Calculated properties

r²SCAN run on Ru₃NbN₄ (space group Pm3̄m, No. 221) (remark: doubtful) finished: cell volume = 81.08 Å³, number of atoms in the cell = 8